Computed values

tetragonal GeO2(101) on tetragonal Ba2TiSi2O8(100) was studied in r²SCAN+rVV10, where its work of interfacial separation equals 1.15 J/m2, its shortest interfacial contact distance equals 1.85 Å and its interface dipole (ID) equals 2.45 eV.
MnP-type NiSi(011) with a TiAl(101) overlayer was studied in r²SCAN+rVV10 (remark: this method failed its lab check), where its work of separation (WoS) equals 3.15 J/m2, its metal–substrate work of adhesion Wa (not exceeding 2σ_metal) equals 3.15 J/m2 and its equilibrium contact angle equals 57 deg.
Within r²SCAN+rVV10, cubic CsPbF3(100) on tetragonal Ba2ZrO4(001) is found to have a work of interfacial separation of 0.71 J/m2, a shortest interfacial contact distance of 2.30 Å and an interface dipole (ID) of 1.36 eV.
orthorhombic PdS2(001) on tetragonal BaTiO3(110), coincidence cell 2 was studied in r²SCAN+rVV10, where its work of interfacial separation equals 0.201 J/m2, its shortest interfacial contact distance equals 1.58 Å and its interface dipole (ID) equals 1.02 eV.